Hf3ZrBe2Ge2Te2 [P-6m2] (element: Ge) was studied in r2SCAN+rVV10, harmonic, where its edge wavenumber ratio ν_high/ν_low for the first gap in the r2SCAN lattice vibration spectrum (1 in the absence of a gap) equals 1.07, its zero-point energy (r2SCAN) equals 42.8 meV atom⁻¹, its entropy of lattice vibrations at 298 K at the r2SCAN level equals 294 J/(mol K), its centroid of the Ge-projected phonon DOS calculated with r2SCAN equals 215 cm⁻¹, its r²SCAN average force constant of germanium equals 233 N/m and its single-axis r.m.s. atomic displacement √⟨u²⟩ of Ge at T = 0 K (r2SCAN meta-GGA) equals 0.0353 Å.
Y6GaSe3S2 [C2/m] was studied in r2SCAN, where its energy above the ground-state hull equals 1 meV atom⁻¹, its cohesion energy equals 5.36 eV/atom, its total DOS at the Fermi energy equals 0.35 per eV per atom, its bare electronic specific heat coefficient γ equals 10.0 mJ/(mol K²) and its density equals 5.33 g/cm^3.
Within PBEsol+DMFT, Nb2ZrS4Te2 [P-3m1] is found to have a Sommerfeld coefficient γ of 19.557 mJ/(mol K²).
BaPd2SnSb [P21/m] was studied in r2SCAN, where its energy above the ground-state hull equals 0.0 meV atom⁻¹, its cohesion energy equals 4.04 eV/atom, its total DOS at the Fermi energy equals 0.51 per eV per atom, its bare electronic specific heat coefficient γ equals 5.95 mJ/(mol K²), its density equals 8.05 g/cm^3 and its DFT+SOC formation energy equals -0.827 eV/atom.
Within r2SCAN, CaRh2 [P63/mmc] is found to have an energy above the ground-state hull of 0.0 meV atom⁻¹, a cohesion energy of 4.77 eV/atom, a total DOS at the Fermi energy of 0.62 per eV per atom, a bare electronic specific heat coefficient γ of 4.38 mJ/(mol K²) and a density of 7.75 g/cm^3.
Y2IrPd [P4/mmm] was studied in r2SCAN, where its energy above the ground-state hull equals 21 meV atom⁻¹, its cohesion energy equals 5.77 eV/atom, its total DOS at the Fermi energy equals 0.43 per eV per atom, its bare electronic specific heat coefficient γ equals 4.04 mJ/(mol K²), its density equals 9.62 g/cm^3 and its DFT+SOC formation energy equals -0.888 eV/atom.
MnIr3 [P4/mmm] was studied in PBEsol+DMFT (remark: not the ground state), where its Sommerfeld coefficient γ equals 23.804 mJ/(mol K²).
La2SeSF2 [P4mm] was studied in r2SCAN, where its molar heat capacity at constant volume at 50 K equals 37.2 J/(mol K), its molar heat capacity at constant volume at 100 K equals 89.4 J/(mol K), its molar heat capacity at constant volume at 200 K equals 129.0 J/(mol K), its molar heat capacity at constant volume at 298 K equals 139.8 J/(mol K), its molar heat capacity at constant volume at 600 K equals 147.0 J/(mol K) and its molar heat capacity at constant volume at 1000 K equals 148.8 J/(mol K).
LaYCo2 [Amm2] was studied in PBEsol+DMFT, where its Sommerfeld coefficient γ equals 8.864 mJ/(mol K²).
An ultrathin sheet of Ni5AsTe2 [I4/mmm] (2-layer stack) was studied in PBEsol+DMFT, where its Sommerfeld coefficient γ equals 16.872 mJ/(mol K²).
Within r2SCAN, Ba3CrN3 [P63/m] is found to have an energy above the ground-state hull of 0.0 meV atom⁻¹, a cohesion energy of 4.36 eV/atom, a total DOS at the Fermi energy of 0.12 per eV per atom, a bare electronic specific heat coefficient γ of 1.89 mJ/(mol K²) and a density of 5.12 g/cm^3.
Ag4Au3 [Immm] was studied in r2SCAN, where its energy above the ground-state hull equals 0.0 meV atom⁻¹, its cohesion energy equals 3.18 eV/atom, its total DOS at the Fermi energy equals 0.24 per eV per atom, its bare electronic specific heat coefficient γ equals 3.99 mJ/(mol K²), its density equals 13.97 g/cm^3 and its DFT+SOC formation energy equals -0.072 eV/atom.
Within r2SCAN, LaRh2Bi2 [P4/nmm] is found to have an energy above the ground-state hull of 26 meV atom⁻¹, a cohesion energy of 4.46 eV/atom, a total DOS at the Fermi energy of 0.58 per eV per atom, a bare electronic specific heat coefficient γ of 6.80 mJ/(mol K²), a density of 10.72 g/cm^3 and a DFT+SOC formation energy of -0.534 eV/atom.
Within r2SCAN, Ta2Ru3Pt3 [Pmmm] is found to have an energy above the ground-state hull of 0.0 meV atom⁻¹, a cohesion energy of 7.08 eV/atom, a total DOS at the Fermi energy of 0.41 per eV per atom, a bare electronic specific heat coefficient γ of 7.68 mJ/(mol K²), a density of 17.41 g/cm^3 and a DFT+SOC formation energy of -0.598 eV/atom.
amorphous B45N40H10C5 at 2.497 g/cm³ was studied in r2SCAN+rVV10 (remark: a learned potential made the glass), where its vibrational entropy S_vib at 300 K equals 0.729 k_B per atom and its zero-point vibrational energy (ZPVE) equals 162 meV atom⁻¹.
Within PBEsol+DMFT, Rh6CuNiAl4 [I4/mmm] is found to have a Sommerfeld coefficient γ of 29.44 mJ/(mol K²).
Within r2SCAN, Ba3Al2Si2 [Immm] is found to have a S_vib at 50 K of 39.2 J/(mol K), a S_vib at 100 K of 103.6 J/(mol K), a S_vib at 200 K of 198.8 J/(mol K), a S_vib at 298 K of 262.5 J/(mol K), a S_vib at 600 K of 380.8 J/(mol K) and a S_vib at 1000 K of 469.0 J/(mol K).
Al4GeC2 [Fd-3m] was studied in PET-MAD, harmonic, at constant volume, on a structure that the potential relaxed and DFT didn't, where its MLIP harmonic CV(298 K) equals 132.3 J/(mol K).
Within r2SCAN+rVV10, Mg6RhBi2 [Immm] is found to have an energy above the ground-state hull of 61 meV atom⁻¹, a cohesion energy of 2.68 eV/atom, a total DOS at the Fermi energy of 0.28 per eV per atom, a bare electronic specific heat coefficient γ of 5.85 mJ/(mol K²), a density of 4.92 g/cm^3 and a DFT+SOC formation energy of -0.244 eV/atom.
Fe3PdSb8 [P2/m] was studied in r2SCAN, where its energy above the ground-state hull equals 58 meV atom⁻¹, its cohesion energy equals 3.24 eV/atom, its total DOS at the Fermi energy equals 0.18 per eV per atom, its bare electronic specific heat coefficient γ equals 5.2 mJ/(mol K²), its density equals 8.07 g/cm^3 and its DFT+SOC formation energy equals -0.032 eV/atom.
CrCo5 [P4/mmm] was studied in PBEsol+DMFT, where its Sommerfeld coefficient γ equals 52.884 mJ/(mol K²).
Within PBEsol, MgCa2S3 [Immm] is found to have a lowest zone-center optical phonon frequency (negative if imaginary) of 105.0 cm⁻¹, an αV/3 (300 K) of 15.42 ×10⁻⁶ K⁻¹, a Grüneisen coefficient at a temperature of 300 K of 1.663, a Cp (300 K) of 140.58 J/(mol K) and a S_298.15 of 168.24 J/(mol K).
Fe3InSn2 [P6/mmm] was studied in r2SCAN, where its energy above the ground-state hull equals 50 meV atom⁻¹, its cohesion energy equals 3.77 eV/atom, its total DOS at the Fermi energy equals 0.40 per eV per atom, its bare electronic specific heat coefficient γ equals 5.64 mJ/(mol K²), its density equals 7.94 g/cm^3 and its DFT+SOC formation energy equals 0.050 eV/atom.
Sc3TiP2 [P63/mmc] (under 6 GPa) was studied in PBEsol+DMFT, where its Sommerfeld coefficient γ equals 7.476 mJ/(mol K²).